formula & symmetry & method & unit-cell volume (10 atoms) [Å³] \\
\hline
MgMn2Ga2 & P4/mbm & r2SCAN meta-GGA & 157.5 \\